Formula	Space group	Theory	Remark	Result
Cu2CdSnS4(103) (I-42m) on Ca3V2O8(201) (C2/m)	-	r²SCAN+rVV10	-	ideal work of separation 0.815 J m⁻²; minimum distance across the interface d_min 2.03 Å; dipole potential step across the interface 1.00 eV
YLuLa2O6	P-3m1	SCAN	doubtful	hole effective mass (harmonic mean over directions) 5.349 mₑ